Calculated properties

Within OFR2, ordered ScSe₀.₂S₀.₈ in Immm, orthorhombic is found to have a volume of the conventional unit cell (20 atoms) of 356.8 Å³.
Within DFT (LDA), bismuth(III) bromide (BiBr₃) in R-3, rhombohedral is found to have a volume of the conventional unit cell (hexagonal axes) of 771.2 Å³, a number of formula units Z of 6 and a volume per atom of 32.13 Å³.
Within hybrid DFT (HSE06), TaNb₂W₂Mo in Amm2, orthorhombic is found to have a volume of the conventional unit cell of 199.5 Å³ and a number of atoms in the cell of 12.
Within DFT-PBEsol, TaPt₂Pd in Pmmn, orthorhombic is found to have a volume of the conventional unit cell of 121.6 Å³ and a number of atoms in the cell of 8.
FePtP in P4/nmm was studied in SevenNet-l3i5 (machine-learned potential), where its volume of the conventional unit cell (6 atoms) equals 77.17 Å³.
double perovskite cesium sodium scandium chloride was studied in DFT (r2SCAN), where its volume of the conventional unit cell equals 1161 Å³ and its number of formula units Z equals 4.
Zr₂CN in Fd-3m, cubic was studied in DFT-PBE, where its volume of the conventional unit cell (Z = 16) equals 807.3 Å³.
MgAs₂O₆ in P-31m, trigonal was studied in SevenNet-0 (machine-learned potential), where its volume of the conventional unit cell (9 atoms) equals 93.51 Å³.
Within DFT-PBEsol, β-tin-type InSb in I-4m2 is found to have a volume of the conventional unit cell of 106.9 Å³, a number of atoms in the cell of 4 and a volume per atom of 26.74 Å³.
Sc4SnBi in Imma was studied in DFT (r2SCAN), where its volume of the conventional unit cell (24 atoms) equals 580.5 Å³.
Within r2SCAN+rVV10, NaCeNiSe3 in P21/m is found to have a volume of the conventional unit cell (Z = 2) of 305.8 Å³ and a volume per atom of 25.48 Å³.
Mg₂Ni₆B in P4/mmm, tetragonal was studied in DFT (r2SCAN), where its volume of the conventional unit cell equals 101.2 Å³ and its number of formula units Z equals 1.